Calculated properties

[DFT (PBEsol)] C3Si5 [P3m1]: unit-cell volume (Z = 1) = 91.51 Å³
[optB88-vdW] zinc-blende magnesium sulfide: unit cell volume = 187.3 Å³, number of atoms in the cell = 8
[DFT (PBEsol)] FeCo2NiPd4 [Pm]: conventional cell volume (8 atoms) = 102.6 Å³
[SevenNet-l3i5+D3(BJ) (machine-learned potential)] scandium aluminate (ScAlO3) [R3c, No. 161]: unit cell volume (hexagonal axes) = 294.9 Å³, number of atoms in the cell = 30, volume per atom = 9.832 Å³